Computed values

Task: estimate the r2SCAN+rVV10 result for amorphous As11Ge11Se62Te16 (remark: a learned potential made the glass).
Answer: mass per unit volume 4.56 g/cm3

Q: What does DFT (PBEsol) give for rhombohedral potassium azide [R-3m]?
A: The theoretical density is 1.671 g/cm3, the mean distance to the closest neighbouring atom is 1.597 angstrom, the length of lattice vector a is 4.157 angstrom, the cell length c is 16.16 angstrom and the ⟨dNN⟩ (K site, 6-fold coordination) is 2.835 angstrom.
Experiment gives KN3 (I4/mcm) a density of 2.04 g/cm³ (293 K).

Q: What does DFT (r2SCAN) give for monoclinic NbHf2Co2N5 [Cm]?
A: The theoretical density is 9.72 g/cm3, the signed distance to the hull of all other phases (positive above) is 75 meV/atom and the cohesive energy is 6.34 eV atom⁻¹.

Task: estimate the DFT (r2SCAN) result for cubic Ir4LaSr [F-43m].
Answer: theoretical density 14.5 g/cm3